DFT results

BaFeSi4O10 (P4/ncc) | r²SCAN | incompressibility: 90 GPa; vs observed: bulk modulus 62 GPa (gillespite I (tetragonal), single crystal, isothermal, static compression)
Sr<sub>2</sub>BaBN<sub>3</sub> (P4/mmm) | sX-LDA | calculated E<sub>g</sub>^dir: 0.418 eV
SrNbVO<sub>6</sub> (P3) | r²SCAN | optical permittivity ε<sub>opt</sub>: 4.29 | ε<sub>0</sub> − ε<sub>∞</sub>: 16.7 | refractive index n: 2.07 | optical anisotropy Δn: 0.443 | normal-incidence reflectivity from ε<sub>∞</sub>: 0.122 | optical polarizability: 15.4 Å³ per formula unit
Sc2AgSn (Fm-3m) | r2SCAN-L | electronic DOS in a window of about ±0.2 eV centered on the Fermi energy: 1.090 states/eV per atom | Fermi-surface average of v<sub>F</sub>: 1.847 10⁵ m/s
LaCu<sub>2</sub>In<sub>3</sub> (P6/mmm) | r²SCAN | minimum Cu–In interatomic distance: 2.73 Å | minimum La–Cu interatomic distance: 3.41 Å
Ba4SrSn5O15 (P4/mmm), (001) surface, ending in SnO2 over SrO, from the bulk band edges | HSE | surface IP: 6.21 eV
Ta<sub>4</sub>NbW<sub>4</sub> (I4/mmm) | r²SCAN | magnitude of the Nb quadrupole coupling constant: 2.43 MHz | position of the highest-frequency peak in the niobium NQR spectrum: 0.405 MHz | electric field gradient (EFG) V<sub>zz</sub> at tungsten nuclei: 2.03 ×10²¹ V/m² | η of the EFG at W: 0.67
Ti<sub>2</sub>Rh (I4/mmm), (110) surface, 4.3-Å-thick slab | OFR2 (remark: doubtful: it includes the strain energy of another functional's geometry) | surface formation energy: 2.22 J m⁻²
La<sub>2</sub>Cu<sub>3</sub>Si (Pmm2) | HSE | electronic DOS in a window of about ±0.2 eV centered on the Fermi energy: 0.487 states/eV per atom
Ni3Co3Te2O16 (Cm) | r2SCAN+U | Drude plasma frequency: 0.85 eV | RMS Fermi velocity: 1.11 ×10⁵ m/s | ρ<sub>0λ</sub> product: 81.5 ×10⁻¹⁶ Ω m² | minimum plasma energy ħω_p: 0.44 eV | maximum Drude plasma frequency: 1.08 eV | ρλ along the most favorable axis: 51.8 ×10⁻¹⁶ Ω m²
BaMoCoP<sub>2</sub> (I-4m2) | r²SCAN | electric field gradient (EFG) V<sub>zz</sub> at phosphorus nuclei: 3.55 ×10²¹ V/m² | η of the EFG at P: 0.46
Sr<sub>5</sub>Mg<sub>24</sub>Si<sub>18</sub> (Cmmm) | LDA | calculated density: 2.52 g/cc | formation energy ΔE<sub>cp</sub> relative to the most competing phases: 34 meV/atom | DOS at the Fermi level: 0.25 per eV per atom